Calculated properties

Q: What does r2SCAN give for Hf24GeSi7O64 in P-42m, no. 111?
A: The unit cell volume is 1013 Å³, the number of formula units Z is 1 and the volume per atom is 10.55 Å³.

Q: What does r2SCAN+U+rVV10 give for CsTlFe2Br8 (cesium thallium iron bromide) in P-1, no. 2?
A: The volume of the conventional unit cell is 442.0 Å³, the number of atoms in the cell is 12 and the volume per atom is 36.83 Å³.

Q: What does r2SCAN+rVV10 give for BaLa2Se3 (barium lanthanum selenide) in P-3m1, no. 164?
A: The unit cell volume is 181.8 Å³ and the number of atoms in the cell is 6.

Task: estimate the r2SCAN+D3(BJ) result for InBi3Sb2Te9 in Cm, no. 8.
Answer: cell volume 1009 Å³, number of formula units Z 2 and volume per atom 33.64 Å³

Task: estimate the PET-OMat-S (machine-learned potential) result for rocksalt scandium monosulfide in Fm-3m, no. 225.
Answer: unit-cell volume (Z = 4) 142.4 Å³ and volume per atom 17.80 Å³

Q: What does BEEF-vdW give for the Mn-Cu-In compound MnCuIn2 in P4/mmm, no. 123?
A: The unit-cell volume is 72.63 Å³ and the number of formula units Z is 1.

Task: estimate the PET-OMat-S (machine-learned potential) result for cadmium sulfide in P63mc, no. 186.
Answer: volume of the unit cell (16 atoms) 418.4 Å³

Task: estimate the r2SCAN+rVV10 result for Li4Rh8SbTe3 in Pm-3m.
Answer: cell volume 232.6 Å³ and number of atoms in the cell 16

Q: What does r2SCAN give for Ga2Cd2TlK3Rb2Se8 in P21, no. 4?
A: The cell volume is 1133 Å³, the number of formula units Z is 2 and the volume per atom is 31.47 Å³.

Q: What does HSE06 give for Pb2Si3Ge3 in Cm?
A: The volume of the unit cell is 408.5 Å³ and the number of formula units Z is 2.

Q: What does vdW-DF-cx give for CdPbMg2O4 in Pmm2?
A: The unit-cell volume is 123.8 Å³ and the number of formula units Z is 1.

Task: estimate the PET-MAD-S 1.6 (machine-learned potential) result for Mg2SSe in C2/c.
Answer: volume of the conventional unit cell 611.0 Å³ and number of formula units Z 8